Calculated properties

When FeSi-type RhGe is calculated with r²SCAN, the Rh 4d projected DOS at the Fermi level (states/eV per Rh atom) is 0.21, the Ge 4s projected DOS at the Fermi level (states/eV per Ge atom) is 0.016 and the Ge 4p projected DOS at the Fermi level (states/eV per Ge atom) is 0.067.
When Y2AuSb4 [P-4m2, No. 115] is calculated with r2SCAN+rVV10, the Y 4d projected DOS at the Fermi level (states/eV per Y atom) is 0.32, the Au 5d projected DOS at the Fermi level (states/eV per Au atom) is 0.11, the Sb 5s projected DOS at the Fermi level (states/eV per Sb atom) is 0.030 and the Sb 5p projected DOS at the Fermi level (states/eV per Sb atom) is 0.42.
When Sn4SbAsTe2 [P2/m] is calculated with r2SCAN+rVV10, the Sn 5s projected DOS at the Fermi level (states/eV per Sn atom) is 0.23, the Sn 5p projected DOS at the Fermi level (states/eV per Sn atom) is 0.25, the Sb 5s projected DOS at the Fermi level (states/eV per Sb atom) is 0.024, the Sb 5p projected DOS at the Fermi level (states/eV per Sb atom) is 0.69, the As 4s projected DOS at the Fermi level (states/eV per As atom) is 0.029 and the As 4p projected DOS at the Fermi level (states/eV per As atom) is 0.53.
We ran r²SCAN on Ca2Mg3Pt2In [Cm] and found that its Ca 3d projected DOS at the Fermi level (states/eV per Ca atom) is 0.48, its Pt 5d projected DOS at the Fermi level (states/eV per Pt atom) is 0.19, its In 5s projected DOS at the Fermi level (states/eV per In atom) is 0.069 and its In 5p projected DOS at the Fermi level (states/eV per In atom) is 0.88.
When PtSnSb [P2/m, No. 10] is calculated with r²SCAN, the Pt 5d projected DOS at the Fermi level (states/eV per Pt atom) is 0.14, the Sn 5s projected DOS at the Fermi level (states/eV per Sn atom) is 0.039, the Sn 5p projected DOS at the Fermi level (states/eV per Sn atom) is 0.72, the Sb 5s projected DOS at the Fermi level (states/eV per Sb atom) is 0.035 and the Sb 5p projected DOS at the Fermi level (states/eV per Sb atom) is 0.35.
When Sc2MgGa9 [P4/mmm] is calculated with r²SCAN, the Sc 3d projected DOS at the Fermi level (states/eV per Sc atom) is 0.57, the Ga 4s projected DOS at the Fermi level (states/eV per Ga atom) is 0.13 and the Ga 4p projected DOS at the Fermi level (states/eV per Ga atom) is 0.26.
When V2W5Cr [Pbam, No. 55] is calculated with r²SCAN, the V 3d projected DOS at the Fermi level (states/eV per V atom) is 0.38, the W 5d projected DOS at the Fermi level (states/eV per W atom) is 0.23 and the Cr 3d projected DOS at the Fermi level (states/eV per Cr atom) is 0.42.
When Ta2WSe2S4 [P3m1, No. 156] is calculated with r2SCAN+rVV10, the Ta 5d projected DOS at the Fermi level (states/eV per Ta atom) is 1.23, the W 5d projected DOS at the Fermi level (states/eV per W atom) is 0.35, the Se 4p projected DOS at the Fermi level (states/eV per Se atom) is 0.056 and the S 3p projected DOS at the Fermi level (states/eV per S atom) is 0.17.
When Ta5Te8 [C2/m] is calculated with r2SCAN+rVV10, the Ta 5d projected DOS at the Fermi level (states/eV per Ta atom) is 0.73, the Te 5s projected DOS at the Fermi level (states/eV per Te atom) is 0.005 and the Te 5p projected DOS at the Fermi level (states/eV per Te atom) is 0.12.
We ran r²SCAN on YBi2Cu2O4Se2 [I4/mmm, No. 139] and found that its Y 4d projected DOS at the Fermi level (states/eV per Y atom) is 0.007, its Bi 6s projected DOS at the Fermi level (states/eV per Bi atom) is 0.021, its Bi 6p projected DOS at the Fermi level (states/eV per Bi atom) is 0.032, its Cu 3d projected DOS at the Fermi level (states/eV per Cu atom) is 0.41, its O 2p projected DOS at the Fermi level (states/eV per O atom) is 0.017 and its Se 4p projected DOS at the Fermi level (states/eV per Se atom) is 0.60.
We ran r²SCAN on Ta6VOs [I4/mmm, No. 139] and found that its Ta 5d projected DOS at the Fermi level (states/eV per Ta atom) is 0.62, its V 3d projected DOS at the Fermi level (states/eV per V atom) is 1.11 and its Os 5d projected DOS at the Fermi level (states/eV per Os atom) is 0.22.
When Sr2Cu3AgGe4 [P-4m2] is calculated with r²SCAN, the Sr 4d projected DOS at the Fermi level (states/eV per Sr atom) is 0.34, the Cu 3d projected DOS at the Fermi level (states/eV per Cu atom) is 0.14, the Ag 4d projected DOS at the Fermi level (states/eV per Ag atom) is 0.11, the Ge 4s projected DOS at the Fermi level (states/eV per Ge atom) is 0.056 and the Ge 4p projected DOS at the Fermi level (states/eV per Ge atom) is 0.53.
We ran r²SCAN on TaW6Mo5 [Immm, No. 71] and found that its Ta 5d projected DOS at the Fermi level (states/eV per Ta atom) is 0.28, its W 5d projected DOS at the Fermi level (states/eV per W atom) is 0.31 and its Mo 4d projected DOS at the Fermi level (states/eV per Mo atom) is 0.40.
We ran r²SCAN on Ni2AuZn8 [C2/m] and found that its Ni 3d projected DOS at the Fermi level (states/eV per Ni atom) is 0.45, its Au 5d projected DOS at the Fermi level (states/eV per Au atom) is 0.049 and its Zn 3d projected DOS at the Fermi level (states/eV per Zn atom) is 0.006.
When NiCu2 [C2/m, No. 12] is calculated with r²SCAN, the Ni 3d projected DOS at the Fermi level (states/eV per Ni atom) is 0.95 and the Cu 3d projected DOS at the Fermi level (states/eV per Cu atom) is 0.11.
We ran r²SCAN on La2RuGe2 [C2/m, No. 12] and found that its La 5d projected DOS at the Fermi level (states/eV per La atom) is 0.73, its La 4f projected DOS at the Fermi level (states/eV per La atom) is 0.071, its Ru 4d projected DOS at the Fermi level (states/eV per Ru atom) is 0.66, its Ge 4s projected DOS at the Fermi level (states/eV per Ge atom) is 0.026 and its Ge 4p projected DOS at the Fermi level (states/eV per Ge atom) is 0.26.
When Na3CePa2Se6 [C2/m, No. 12] is calculated with r2SCAN+rVV10, the Ce 5d projected DOS at the Fermi level (states/eV per Ce atom) is 0.26, the Ce 4f projected DOS at the Fermi level (states/eV per Ce atom) is 0.69, the Pa 6d projected DOS at the Fermi level (states/eV per Pa atom) is 0.35, the Pa 5f projected DOS at the Fermi level (states/eV per Pa atom) is 0.91 and the Se 4p projected DOS at the Fermi level (states/eV per Se atom) is 0.026.
We ran r²SCAN on ZrTi2CuN [P4/mmm, No. 123] and found that its Zr 4d projected DOS at the Fermi level (states/eV per Zr atom) is 0.54, its Ti 3d projected DOS at the Fermi level (states/eV per Ti atom) is 0.80, its Cu 3d projected DOS at the Fermi level (states/eV per Cu atom) is 0.12 and its N 2p projected DOS at the Fermi level (states/eV per N atom) is 0.030.
We ran r²SCAN on Mg6PtSn2 [Immm] and found that its Pt 5d projected DOS at the Fermi level (states/eV per Pt atom) is 0.058, its Sn 5s projected DOS at the Fermi level (states/eV per Sn atom) is 0.053 and its Sn 5p projected DOS at the Fermi level (states/eV per Sn atom) is 0.61.
When Ca2LaMn4AmO12 [Pm, No. 6] is calculated with r2SCAN+U, the Ca 3d projected DOS at the Fermi level (states/eV per Ca atom) is 0.008, the La 5d projected DOS at the Fermi level (states/eV per La atom) is 0.018, the La 4f projected DOS at the Fermi level (states/eV per La atom) is 0.007, the Mn 3d projected DOS at the Fermi level (states/eV per Mn atom) is 0.32, the Am 6d projected DOS at the Fermi level (states/eV per Am atom) is 0.031 and the Am 5f projected DOS at the Fermi level (states/eV per Am atom) is 1.88.
We ran r²SCAN on Mn2Rh9Zn [P4/mmm, No. 123] and found that its Mn 3d projected DOS at the Fermi level (states/eV per Mn atom) is 0.54, its Rh 4d projected DOS at the Fermi level (states/eV per Rh atom) is 1.13 and its Zn 3d projected DOS at the Fermi level (states/eV per Zn atom) is 0.025.
When MgPd2Zn [P4/mmm] is calculated with r²SCAN, the Pd 4d projected DOS at the Fermi level (states/eV per Pd atom) is 0.091 and the Zn 3d projected DOS at the Fermi level (states/eV per Zn atom) is 0.008.
We ran r2SCAN+rVV10 on As2Te [P-3m1, No. 164] and found that its As 4s projected DOS at the Fermi level (states/eV per As atom) is 0.008, its As 4p projected DOS at the Fermi level (states/eV per As atom) is 0.052, its Te 5s projected DOS at the Fermi level (states/eV per Te atom) is 0.008 and its Te 5p projected DOS at the Fermi level (states/eV per Te atom) is 0.031.
When Zr3Cu5Al6 [Pmmn, No. 59] is calculated with r²SCAN, the Zr 4d projected DOS at the Fermi level (states/eV per Zr atom) is 1.45, the Cu 3d projected DOS at the Fermi level (states/eV per Cu atom) is 0.16 and the Al 3p projected DOS at the Fermi level (states/eV per Al atom) is 0.26.
When Ba3Pd2Ag2Zn4 [P-3m1] is calculated with r²SCAN, the Ba 5d projected DOS at the Fermi level (states/eV per Ba atom) is 0.49, the Pd 4d projected DOS at the Fermi level (states/eV per Pd atom) is 0.090, the Ag 4d projected DOS at the Fermi level (states/eV per Ag atom) is 0.023 and the Zn 3d projected DOS at the Fermi level (states/eV per Zn atom) is 0.003.
When La3Zn [P4/mmm, No. 123] is calculated with r²SCAN, the La 5d projected DOS at the Fermi level (states/eV per La atom) is 0.78, the La 4f projected DOS at the Fermi level (states/eV per La atom) is 0.091 and the Zn 3d projected DOS at the Fermi level (states/eV per Zn atom) is 0.013.
We ran r²SCAN on Sc3IrAu2 [P4/mmm, No. 123] and found that its Sc 3d projected DOS at the Fermi level (states/eV per Sc atom) is 0.57, its Ir 5d projected DOS at the Fermi level (states/eV per Ir atom) is 0.73 and its Au 5d projected DOS at the Fermi level (states/eV per Au atom) is 0.087.
When Zr4Fe7Si6 [Im-3m] is calculated with r²SCAN, the Zr 4d projected DOS at the Fermi level (states/eV per Zr atom) is 0.32, the Fe 3d projected DOS at the Fermi level (states/eV per Fe atom) is 0.67 and the Si 3p projected DOS at the Fermi level (states/eV per Si atom) is 0.11.
We ran r²SCAN on CaLa8Rh4 [C2/m, No. 12] and found that its Ca 3d projected DOS at the Fermi level (states/eV per Ca atom) is 0.61, its La 5d projected DOS at the Fermi level (states/eV per La atom) is 0.84, its La 4f projected DOS at the Fermi level (states/eV per La atom) is 0.078 and its Rh 4d projected DOS at the Fermi level (states/eV per Rh atom) is 0.12.
When Nb2PdSn [Immm, No. 71] is calculated with r²SCAN, the Nb 4d projected DOS at the Fermi level (states/eV per Nb atom) is 1.03, the Pd 4d projected DOS at the Fermi level (states/eV per Pd atom) is 0.35, the Sn 5s projected DOS at the Fermi level (states/eV per Sn atom) is 0.033 and the Sn 5p projected DOS at the Fermi level (states/eV per Sn atom) is 0.22.
When Sm3Tl5 [Cmcm, No. 63] is calculated with r²SCAN, the Sm 5d projected DOS at the Fermi level (states/eV per Sm atom) is 0.75, the Tl 6s projected DOS at the Fermi level (states/eV per Tl atom) is 0.030 and the Tl 6p projected DOS at the Fermi level (states/eV per Tl atom) is 0.29.
When ScHfIr [Pnma, No. 62] is calculated with r²SCAN, the Sc 3d projected DOS at the Fermi level (states/eV per Sc atom) is 0.87, the Hf 5d projected DOS at the Fermi level (states/eV per Hf atom) is 0.93 and the Ir 5d projected DOS at the Fermi level (states/eV per Ir atom) is 0.22.